Computed values

crystal	space group	functional	remark	result	experimental value
BiIn2	P6_3/mmc	r2SCAN+rVV10	-	density 8.58 g/cm³; energy above competing phases 48 meV/atom; cohesive energy 2.59 eV/atom; states at Fermi level 0.42 per eV per atom	-
ScYO2	R-3m	DFT (r2SCAN)	-	density 4.12 g/cm³	-
ZnCu2Sc2	Immm	DFT (r2SCAN)	-	density 5.623 g/cm³; mean distance to the nearest neighbour 2.532 Å; lattice constant a 4.126 Å; lattice constant b 5.250 Å; lattice constant c 7.699 Å; mean distance from the Cu site to its 10 nearest neighbours 2.707 Å	-
ScNb4Fe5	P4/mmm	DFT (PBEsol)	-	density 8.275 g/cm³; mean distance to the nearest neighbour 2.606 Å; lattice constant a 3.026 Å; lattice constant c 15.25 Å; mean distance from the Nb site to its 8 nearest neighbours 2.608 Å	-
InCsI2	R-3m	DFT (r2SCAN)	-	density 4.126 g/cm³; mean distance to the nearest neighbour 3.630 Å; lattice constant a 5.222 Å; lattice constant c 25.64 Å; mean distance from the I site to its 6 nearest neighbours 3.701 Å	-
2H-tin disulfide	-	vdW-DF-cx	-	density 4.45 g/cm³; energy above competing phases -48 meV/atom	density = 4.5 g/cm³ (288 to 298 K)
Nb4P3N	P-6m2	r2SCAN+rVV10	-	density 6.80 g/cm³; energy above competing phases 97 meV/atom; cohesive energy 6.42 eV/atom; states at Fermi level 0.22 per eV per atom	-
W71Zr29 glass (at.%)	-	DFT (r2SCAN)	a learned potential made the glass	density 14.239 g/cm³; mean coordination 12.71; mean bond length 2.984 Å; formation energy 0.305 eV/atom	-
Mg2SrP2	P-3m1	DFT (r2SCAN)	-	density 2.83 g/cm³; energy above competing phases -126 meV/atom; cohesive energy 3.55 eV/atom	-
(TiO2)0.762(Nb2O5)0.105(HfO2)0.133 glass	-	r2SCAN+rVV10	a learned potential made the glass	density 4.79 g/cm³	-
strontium chromite	P4/mmm	DFT (r2SCAN)	-	density 5.62 g/cm³; energy above competing phases 21 meV/atom; cohesive energy 5.44 eV/atom	-
Ni2ZnGa	Fm-3m	DFT (r2SCAN)	-	density 8.94 g/cm³; energy above competing phases 3 meV/atom; cohesive energy 3.74 eV/atom; states at Fermi level 0.50 per eV per atom	-